Simulation summary

| crystal | space group | functional | result | experiment |
|---|---|---|---|---|
| Na1 O2 Tl1 | R-3m, No. 166 | PET-MAD-S 1.6 (machine-learned potential) | atomic volume 13.4 A^3/atom | - |
| Hg1 Se1 | P3$_2$21, No. 154 | PBE | density ρ 7.74 g/cm^3; energy relative to competing phases 25 meV/atom; cohesion energy 1.59 eV atom⁻¹ | Hg1 Se1 (F-43m): cohesive energy 1.82 eV per atom (298 K); Hg1 Se1 (tiemannite, F-43m): density 8.239 g/cm³ (calculated from X-ray cell) |
| Pd1 Se1 | P6$_3$/mmc, No. 194 | r2SCAN | e-ph resistivity at 300 K (I ∥ ab) 52.31 μΩ-cm; c-axis ρ$_e$-ph at 300 K 30.07 μΩ-cm; electron-phonon coupling parameter 0.834; electronic MFP λ$_e$ (T = 300 K) 4.080 nm | - |
| B2 Li2 Zn1 | R-3m, No. 166 | anisotropic Eliashberg theory in PBEsol | anisotropic Eliashberg T$_c$ 19.2 K | - |